formula  space group  theory  result
B2SO6  C2/m  HSE06  calculated lowest direct bandgap 8.08 eV
Ba2HgTe2F2  P-4m2  HSE06  calculated lowest direct bandgap 1.92 eV; bandgap calculated with spin–orbit coupling (SOC) 1.66 eV; calculated lowest direct energy gap with spin–orbit effects 1.66 eV
Mg2ZnN2  I4/mmm  GW (G0W0 from r²SCAN)  calculated lowest direct bandgap 1.68 eV; Z_VBM 0.73; quasiparticle weight at the conduction band minimum 0.79; bandgap calculated with spin–orbit coupling (SOC) 1.61 eV; calculated lowest direct energy gap with spin–orbit effects 1.68 eV
K2WBr4Cl2  C2/m  HSE06  calculated lowest direct bandgap 1.50 eV